Computed values

In the lab, AlAs (F-43m) shows a shear modulus of 44 GPa, a Young's modulus of 116 GPa, a Poisson's ratio of 0.3 (zincblende), a C11 of 119 GPa (zincblende, 298 K) and a C12 of 57.5 GPa (zincblende). zinc-blende AlAs (F-43m) was studied in r2SCAN+D3, where its modulus of elasticity in shear (isotropic) equals 45.2 GPa, its Young's modulus (isotropic average) equals 114 GPa, its Poisson's ratio (polycrystalline average) equals 0.257, its elastic stiffness c11 equals 119 GPa, its elastic stiffness c12 equals 57.8 GPa and its elastic stiffness c13 equals 57.8 GPa.